Computed values

Compound & Space group & Case & Method & Remark & Result \\
\hline
Cs3B6H12Se4Br & P63mc & self-trapped hole & r²SCAN & - & trapping energy 0.59 eV; trap level above the valence band edge 1.39 eV; strain energy of the distorted lattice 0.80 eV \\
half-Heusler PtDySb & - & self-trapped electron polaron & r²SCAN & no self-trapped carrier was found & trapping energy 0.00 eV \\
InBa$_2$O$_3$F & P4/nmm & self-localized hole & r²SCAN & - & trapping energy 0.06 eV; trap level above the valence band edge 1.05 eV; strain energy of the distorted lattice 0.99 eV \\
Nb$_2$ZnBa$_3$O$_9$ & P-3m1 & self-trapped electron polaron & r²SCAN & - & trapping energy 0.17 eV; level position below the CBM 0.99 eV; strain energy of the distorted lattice 0.82 eV \\
WRb$_2$O$_4$ & C2/m & self-localized hole & r²SCAN & - & trapping energy 0.66 eV; trap level above the valence band edge 2.07 eV; strain energy of the distorted lattice 1.41 eV \\
MoWS$_4$ & Amm2 & self-trapped electron polaron & r2SCAN+rVV10 & no self-trapped carrier was found & trapping energy 0.00 eV \\
BaPF$_7$ & P-1 & self-localized hole & r²SCAN & - & trapping energy 1.88 eV; trap level above the valence band edge 4.74 eV; strain energy of the distorted lattice 2.86 eV \\
Cd$_2$Ge$_2$As$_3$P & C2 & self-localized hole & r2SCAN+rVV10 & no self-trapped carrier was found & trapping energy 0.00 eV \\